* VSn$_2$ [I4/mcm, no. 140]: r2SCAN avg. Bader vol. (V) 13.0 Å³, avg. Bader vol. (Sn) 24.9 Å³
* Na(CH$_4$ON$_2$)Cl·H$_2$O [C2, no. 5]: r²SCAN+rVV10 avg. Bader vol. (Na) 8.5 Å³, avg. Bader vol. (C) 4.2 Å³, avg. Bader vol. (O) 18.6 Å³, avg. Bader vol. (N) 17.9 Å³, avg. Bader vol. (H) 2.9 Å³, avg. Bader vol. (Cl) 34.4 Å³
* Ba$_2$MgZn$_2$ [C2/c, no. 15]: r2SCAN avg. Bader vol. (Ba) 32.7 Å³, avg. Bader vol. (Mg) 25.1 Å³, avg. Bader vol. (Zn) 36.2 Å³
* MnMo$_2$Cl$_{10}$ [P$\bar{1}$, no. 2]: r²SCAN+U+rVV10 avg. Bader vol. (Mn) 10.4 Å³, avg. Bader vol. (Mo) 12.8 Å³, avg. Bader vol. (Cl) 28.3 Å³
* Mg$_3$IrIn$_3$ [P6$_3$/mmc, no. 194]: r2SCAN avg. Bader vol. (Mg) 6.6 Å³, avg. Bader vol. (Ir) 40.5 Å³, avg. Bader vol. (In) 28.2 Å³
* Hf$_4$CuGe$_4$ [C2/m, no. 12]: r2SCAN avg. Bader vol. (Hf) 15.2 Å³, avg. Bader vol. (Cu) 14.4 Å³, avg. Bader vol. (Ge) 20.3 Å³
* CsNa$_2$BO$_3$ [Pmmn, no. 59]: r2SCAN avg. Bader vol. (Cs) 30.9 Å³, avg. Bader vol. (Na) 8.2 Å³, avg. Bader vol. (B) 1.6 Å³, avg. Bader vol. (O) 17.2 Å³
* schuetteite (Hg$_3$O$_2$(SO$_4$)) [P3$_1$21, no. 152]: r²SCAN+rVV10 avg. Bader vol. (Hg) 19.6 Å³, avg. Bader vol. (S) 3.6 Å³, avg. Bader vol. (O) 13.6 Å³
* Ca$_2$In$_5$Bi [Pbam, no. 55]: r2SCAN avg. Bader vol. (Ca) 14.7 Å³, avg. Bader vol. (In) 29.6 Å³, avg. Bader vol. (Bi) 36.6 Å³
* AlSBr [Pca21]: r²SCAN+rVV10 avg. Bader vol. (Al) 5.2 Å³, avg. Bader vol. (S) 32.8 Å³, avg. Bader vol. (Br) 40.9 Å³
* Cs3NaPu2Cl9 [P-3m1, no. 164]: r²SCAN+U avg. Bader vol. (Cs) 41.8 Å³, avg. Bader vol. (Na) 8.8 Å³, avg. Bader vol. (Pu) 21.6 Å³, avg. Bader vol. (Cl) 36.0 Å³
* C19H11BrN2O3 [P-1]: r²SCAN+rVV10 avg. Bader vol. (C) 9.8 Å³, avg. Bader vol. (H) 5.6 Å³, avg. Bader vol. (O) 14.9 Å³, avg. Bader vol. (N) 20.1 Å³, avg. Bader vol. (Br) 38.6 Å³
* Sc3Ag2In4 [C2/m]: r2SCAN avg. Bader vol. (Sc) 13.5 Å³, avg. Bader vol. (Ag) 24.2 Å³, avg. Bader vol. (In) 26.0 Å³
* ordered RbI$_{0.25}$Br$_{0.75}$ [I4/mmm, no. 139]: r²SCAN+rVV10 avg. Bader vol. (Rb) 30.1 Å³, avg. Bader vol. (I) 60.0 Å³, avg. Bader vol. (Br) 50.6 Å³
* Tl$_3$MnIn$_3$Br$_8$ [R$\bar{3}$m, no. 166]: r²SCAN+U+rVV10 avg. Bader vol. (Tl) 32.9 Å³, avg. Bader vol. (Mn) 12.7 Å³, avg. Bader vol. (In) 31.8 Å³, avg. Bader vol. (Br) 37.6 Å³
* Fe3ZnSb8 [P2/m]: r2SCAN avg. Bader vol. (Fe) 13.3 Å³, avg. Bader vol. (Zn) 15.2 Å³, avg. Bader vol. (Sb) 26.0 Å³
* AcCr$_4$Am$_3$O$_{12}$ [Pm, no. 6]: r²SCAN+U avg. Bader vol. (Cr) 7.4 Å³, avg. Bader vol. (Ac) 18.9 Å³, avg. Bader vol. (Am) 16.8 Å³, avg. Bader vol. (O) 11.2 Å³
* Sc$_3$MgRu$_2$ [P4/mmm, no. 123]: r2SCAN avg. Bader vol. (Sc) 11.8 Å³, avg. Bader vol. (Mg) 22.6 Å³, avg. Bader vol. (Ru) 27.6 Å³
* Fr5KH6 [C2/m]: r²SCAN+rVV10 avg. Bader vol. (Fr) 45.8 Å³, avg. Bader vol. (K) 25.4 Å³, avg. Bader vol. (H) 19.5 Å³
* Rb$_2$ZnTe$_2$ [Ibam, no. 72]: r²SCAN+rVV10 avg. Bader vol. (Rb) 31.1 Å³, avg. Bader vol. (Zn) 16.0 Å³, avg. Bader vol. (Te) 55.3 Å³
* CaC$_{12}$ [P6/mmm, no. 191]: r²SCAN+rVV10 avg. Bader vol. (Ca) 16.1 Å³, avg. Bader vol. (C) 8.9 Å³
* CrCoP$_2$ [P2$_1$/m, no. 11]: r2SCAN avg. Bader vol. (Cr) 9.8 Å³, avg. Bader vol. (Co) 9.8 Å³, avg. Bader vol. (P) 16.1 Å³
* CsAcO$_2$ [R$\bar{3}$m, no. 166]: r2SCAN avg. Bader vol. (Cs) 33.4 Å³, avg. Bader vol. (Ac) 22.9 Å³, avg. Bader vol. (O) 17.6 Å³
* La$_2$CoInSn [P4/mmm, no. 123]: r2SCAN avg. Bader vol. (La) 24.3 Å³, avg. Bader vol. (Co) 16.9 Å³, avg. Bader vol. (In) 26.6 Å³, avg. Bader vol. (Sn) 42.9 Å³